Calculated properties

formula, space group, system, lab value, method, theoretical energy gap [eV]
Ga4Sb3As, P63mc, -, "GaAs0.25Sb0.75 (alloy, F-43m): band gap 0.68 eV (polycrystal, 300 K, optical)", HSE, 0.7
SnHg3Se2Te2, Fmm2, -, -, r²SCAN, 0.0
RhPtCu, P3m1, -, -, HSE, 0.0
Mg2NiF6, P42/mnm, -, -, HSE, 6.6
CsLiGeSe3, C2/m, -, -, r2SCAN+rVV10, 2.1
Cs3KCu2As2, Pm, -, -, HSE, 1.5
orthorhombic BaIn2, Imma, -, -, HISS, 0.0
tetragonal Y2MgGa2, P4/mbm, -, -, r²SCAN, 0.0
monoclinic Na2Co2(C2O4)3·2H2O, P2_1/c, -, -, HSE, 4.4
rhombohedral Mg2AlBiO6, R3, (0001) in-plane biaxial strain of +1.6%, -, GGA-PBEsol, 1.5
γ-MgH2, Pbcn, -0.8% uniaxial strain along [010], -, HSE, 4.7
orthorhombic AgCu2PS4, Pmn2_1, -, -, HSE, 2.4